Computed values

| Formula | Space group | Theory | Remark | Result |
|---|---|---|---|---|
| BaO5Sn2 | Pbam, no. 55 | HSE06 | - | total magnetic moment 0.00 μB/formula unit |
| K3TaTe4 | I-43m | r2SCAN | - | total magnetic moment 0.00 μB/formula unit |
| arsenic monosulfide (As4S4) | C2/c, no. 15 | r2SCAN+rVV10 | - | magnetic moment 0.00 μB per formula unit |
| CuRaScSe3 | Cmcm, no. 63 | HSE06 | - | magnetic moment 0.00 μB/formula unit |
| double perovskite La2MgO6Rh | - | SOGGA | - | magnetic moment 0.99 μB per formula unit |
| Co2Ni2Pd | I4/mmm, no. 139 | r2SCAN | another spin order may be lower | net magnetic moment 5.58 μB/formula unit |
| AlCo2Fe | P4/mmm, no. 123 | PBE | - | magnetic moment per formula unit 4.87 μB |
| GaNiZr | P-62m, no. 189 | r2SCAN | - | total spin moment per formula unit 0.00 μB |
| Ca5GeP2 | Cmcm, no. 63 | r2SCAN | - | net magnetic moment 0.00 μB per formula unit |
| trisodium nitride (Na3N) | Pnma, no. 62 | r2SCAN | - | magnetic moment 0.00 μB per formula unit |
| ScZrF7 | I4/mmm | r2SCAN+rVV10 | - | magnetic moment per formula unit 0.00 μB |
| Pt4SSe9V | P3m1, no. 156 | MS1 | another spin order may be lower | net moment per formula unit 1.40 μB |